DFT results

## MgScHf2N4 (No. 74)
r2SCAN meta-GGA results
elastic constant (C44): 185 GPa
elastic constant (C55): 180 GPa
elastic constant (C66): 156 GPa

## Mo2CrPd8 (C2/m)
r2SCAN meta-GGA results
elastic constant (C44): 110 GPa
elastic constant (C55): 61.3 GPa
elastic constant (C66): 110 GPa
elastic constant (C15): -16.0 GPa
elastic constant (C25): -2.9 GPa
elastic constant (C35): 16.7 GPa

## Sc6C2PS3 (No. 12)
r2SCAN meta-GGA results
elastic constant (C11): 242 GPa
elastic constant (C12): 60.4 GPa
elastic constant (C13): 61.2 GPa
elastic constant (C22): 242 GPa
elastic constant (C23): 60.4 GPa
elastic constant (C33): 225 GPa

## Ba4P2O (No. 139)
r2SCAN+rVV10 results
elastic constant (C11): 96.0 GPa
elastic constant (C12): 20.7 GPa
elastic constant (C13): 25.0 GPa
elastic constant (C33): 85.7 GPa
elastic constant (C44): 18.0 GPa
elastic constant (C66): 21.2 GPa

## MgAl4S7 (Pmn21)
r2SCAN meta-GGA results
elastic constant (C11): 71.8 GPa
elastic constant (C12): 12.5 GPa
elastic constant (C13): 12.1 GPa
elastic constant (C22): 63.9 GPa
elastic constant (C23): 0.7 GPa
elastic constant (C33): 60.5 GPa

## BaCrF5 (No. 19)
r2SCAN+U and HSE06 results
elastic constant (C11): 55.7 GPa
elastic constant (C12): 37.5 GPa
elastic constant (C13): 29.7 GPa
elastic constant (C22): 79.4 GPa
elastic constant (C23): 37.6 GPa
elastic constant (C33): 125 GPa

## Hf2PdN (Cmcm)
r2SCAN meta-GGA results
elastic constant (C44): 67.8 GPa
elastic constant (C55): 102 GPa
elastic constant (C66): 48.0 GPa

## TaRhSi (No. 62)
r2SCAN meta-GGA results
elastic constant (C44): 146 GPa
elastic constant (C55): 140 GPa
elastic constant (C66): 166 GPa

## Mg4Ag3Au (R-3m)
r2SCAN meta-GGA results
elastic constant (C11): 137 GPa
elastic constant (C12): 52.3 GPa
elastic constant (C13): 38.3 GPa
elastic constant (C33): 151 GPa
elastic constant (C44): 28.3 GPa
elastic constant (C14): -19.1 GPa

## Li2NpN2 (No. 164)
r2SCAN meta-GGA results
elastic constant (C11): 254 GPa
elastic constant (C12): 78.6 GPa
elastic constant (C13): 62.5 GPa
elastic constant (C33): 196 GPa
elastic constant (C44): 75.3 GPa
elastic constant (C14): -24.2 GPa

## CaCu2Al5 (No. 71)
r2SCAN meta-GGA results
elastic constant (C44): 59.8 GPa
elastic constant (C55): 54.5 GPa
elastic constant (C66): 69.9 GPa

## Na2Cr2O7 (No. 2)
r2SCAN meta-GGA results
elastic constant (C11): 51.3 GPa
elastic constant (C12): 14.1 GPa
elastic constant (C13): 13.5 GPa
elastic constant (C22): 55.7 GPa
elastic constant (C23): 13.4 GPa
elastic constant (C33): 40.4 GPa

## TiNb2V (No. 123)
r2SCAN meta-GGA results
elastic constant (C11): 176 GPa
elastic constant (C12): 110 GPa
elastic constant (C13): 114 GPa
elastic constant (C33): 187 GPa
elastic constant (C44): 18.5 GPa
elastic constant (C66): 7.5 GPa

## gamma-Na2MoO4
r2SCAN meta-GGA results
elastic constant (C11): 66.6 GPa
elastic constant (C12): 18.0 GPa
elastic constant (C13): 29.3 GPa
elastic constant (C22): 61.6 GPa
elastic constant (C23): 8.4 GPa
elastic constant (C33): 118 GPa

## Mg2CrTa2O8 (No. 2)
r2SCAN+U results
elastic constant (C24): -23.2 GPa
elastic constant (C25): 2.0 GPa
elastic constant (C26): 9.8 GPa
elastic constant (C34): -28.2 GPa
elastic constant (C35): 23.9 GPa
elastic constant (C36): 6.3 GPa

## ScIr5Al4 (No. 123)
r2SCAN meta-GGA results
elastic constant (C11): 417 GPa
elastic constant (C12): 113 GPa
elastic constant (C13): 178 GPa
elastic constant (C33): 290 GPa
elastic constant (C44): 121 GPa
elastic constant (C66): 121 GPa

## Sr2CoScAsO3 (No. 129)
r2SCAN meta-GGA results
elastic constant (C11): 186 GPa
elastic constant (C12): 81.1 GPa
elastic constant (C13): 62.1 GPa
elastic constant (C33): 138 GPa
elastic constant (C44): 57.6 GPa
elastic constant (C66): 74.5 GPa

## BaCr2S4 (No. 59)
r2SCAN meta-GGA results
elastic constant (C11): 115 GPa
elastic constant (C12): 30.6 GPa
elastic constant (C13): 39.6 GPa
elastic constant (C22): 118 GPa
elastic constant (C23): 32.8 GPa
elastic constant (C33): 118 GPa

## LiBO2 (No. 14)
r2SCAN meta-GGA results
elastic constant (C46): 18.3 GPa

## Li5NAt2 (No. 71)
r2SCAN meta-GGA results
elastic constant (C11): 58.4 GPa
elastic constant (C12): 16.0 GPa
elastic constant (C13): 7.0 GPa
elastic constant (C22): 37.0 GPa
elastic constant (C23): 14.0 GPa
elastic constant (C33): 37.7 GPa

## Cs2GeP2 (No. 72)
r2SCAN+rVV10 results
elastic constant (C11): 32.2 GPa
elastic constant (C12): 13.3 GPa
elastic constant (C13): 9.2 GPa
elastic constant (C22): 40.8 GPa
elastic constant (C23): 6.0 GPa
elastic constant (C33): 83.3 GPa

## VPtB (No. 63)
r2SCAN meta-GGA results
elastic constant (C44): 149 GPa
elastic constant (C55): 196 GPa
elastic constant (C66): 163 GPa

## Ba2RuOF6 (Cc)
r2SCAN meta-GGA results
elastic constant (C11): 107 GPa
elastic constant (C12): 40.1 GPa
elastic constant (C13): 57.2 GPa
elastic constant (C22): 86.2 GPa
elastic constant (C23): 42.1 GPa
elastic constant (C33): 148 GPa

## La2Sc (No. 12)
r2SCAN meta-GGA results
elastic constant (C11): 61.3 GPa
elastic constant (C12): 10.3 GPa
elastic constant (C13): 13.6 GPa
elastic constant (C22): 58.7 GPa
elastic constant (C23): 22.0 GPa
elastic constant (C33): 49.3 GPa

## Ca2CuO2F2 (I4/mmm)
r2SCAN meta-GGA results
elastic constant (C11): 239 GPa
elastic constant (C12): 127 GPa
elastic constant (C13): 41.2 GPa
elastic constant (C33): 184 GPa
elastic constant (C44): 36.1 GPa
elastic constant (C66): 103 GPa

## Sr2RhIrAl4 (No. 38)
r2SCAN meta-GGA results
elastic constant (C44): 22.8 GPa
elastic constant (C55): 29.5 GPa
elastic constant (C66): 63.6 GPa

## Y2Be2GeO7 (No. 113)
r2SCAN meta-GGA results
elastic constant (C11): 293 GPa
elastic constant (C12): 127 GPa
elastic constant (C13): 91.5 GPa
elastic constant (C33): 289 GPa
elastic constant (C44): 76.6 GPa
elastic constant (C66): 105 GPa

## NiCuAu6 (No. 139)
r2SCAN meta-GGA results
elastic constant (C11): 201 GPa
elastic constant (C12): 119 GPa
elastic constant (C13): 154 GPa
elastic constant (C33): 167 GPa
elastic constant (C44): 49.0 GPa
elastic constant (C66): 12.0 GPa

## P (No. 38)
r2SCAN+rVV10 results
elastic constant (C11): 205 GPa
elastic constant (C12): 8.8 GPa
elastic constant (C13): 6.9 GPa
elastic constant (C22): 26.2 GPa
elastic constant (C23): 10.2 GPa
elastic constant (C33): 22.1 GPa

## TiTeSe (P2/m)
r2SCAN+rVV10 results
elastic constant (C46): 4.1 GPa

## In(TeO3)Br (No. 14)
r2SCAN+rVV10 results
elastic constant (C11): 52.0 GPa
elastic constant (C12): 7.5 GPa
elastic constant (C13): 25.4 GPa
elastic constant (C22): 131 GPa
elastic constant (C23): 20.8 GPa
elastic constant (C33): 131 GPa

## CaY2Pd3Al3 (No. 38)
r2SCAN meta-GGA results
elastic constant (C44): 32.5 GPa
elastic constant (C55): 41.0 GPa
elastic constant (C66): 52.2 GPa